Crystal	Space group	Functional	Result
Ti3Sn4Ge2F24	C2	rev-vdW-DF2	volumetric mass density 4.07 g/cm^3; signed distance to the hull of all other phases (positive above) 0 meV/atom
Mn2CoGe	Imm2	r2SCAN	volumetric mass density 7.65 g/cm^3; cohesive energy (E_coh) 3.90 eV per atom; total density of states (TDOS) at E_F 0.56 per eV per atom